DFT results

YAgSn in P63mc | r²SCAN | maximum phonon energy: 22 meV
Zr<sub>3</sub>GaN<sub>2</sub> in P6<sub>3</sub>/mmc, hexagonal | r²SCAN | maximum phonon energy: 64 meV